Be3Ta2Mg [P63/mmc, No. 194] by DFT-r2SCAN -> volumetric mass density 8.73 g/cm^3, E_coh 4.79 eV/atom, total DOS at the Fermi energy 0.50 per eV per atom
double perovskite IrCoLa2O6 by r²SCAN+U -> volumetric mass density 8.25 g/cm^3, E_hull (compound itself excluded from the hull) -12 meV/atom
RbCoO2 [I-42d] by DFT-r2SCAN -> volumetric mass density 4.61 g/cm^3, E_hull (compound itself excluded from the hull) 8 meV/atom, E_coh 4.22 eV/atom [experimental value: RbCoO2 (orthorhombic, Pbca): density 4.46 g/cm³ (powder, directly measured, not X-ray density)]
GeTe [P63mc, No. 186] by r²SCAN+rVV10 -> volumetric mass density 5.93 g/cm^3, E_coh 3.30 eV/atom [experimental value: GeTe (R3m): density 6.19 g/cm³ (298 K), cohesive energy 589 kJ/mol (heats of formation)]
C15 Os2Th by DFT-r2SCAN -> volumetric mass density 17.87 g/cm^3, E_hull (compound itself excluded from the hull) 9 meV/atom, E_coh 7.64 eV/atom, total DOS at the Fermi energy 0.77 per eV per atom
Na2Pb3Se5 [C2/m] by DFT-r2SCAN -> volumetric mass density 6.58 g/cm^3, E_coh 3.08 eV/atom, total DOS at the Fermi energy 0.557 per eV per atom
W9Nb [P4/mmm, No. 123] by DFT-r2SCAN -> volumetric mass density 18.04 g/cm^3, E_hull (compound itself excluded from the hull) 6 meV/atom, E_coh 7.83 eV/atom, total DOS at the Fermi energy 0.40 per eV per atom
PdAgF6 [P-1, No. 2] by DFT-r2SCAN -> volumetric mass density 5.14 g/cm^3, E_hull (compound itself excluded from the hull) 5 meV/atom, E_coh 2.94 eV/atom